First-principles data

- AuAgCs₈Br₆ [Immm, #71]: MACE-MPA-0 (machine-learned potential) bulk modulus B_0 8 GPa
- Ca0.625Y0.375VO3 [Pnma], random alloy: r2SCAN+U cell volume per atom 10.9 Å3/atom
- calcium selenogallate [Fddd, #70]: r²SCAN energy above the convex hull 0.0 meV atom⁻¹, E_coh 3.73 eV atom⁻¹, volumetric mass density 4.62 g/cm^3; vs observed: density 4.68 g/cm³ (BaIn2Se4 type, directly measured density)
- CaScAlSiO6 [C2]: r²SCAN low-frequency dielectric constant 9.7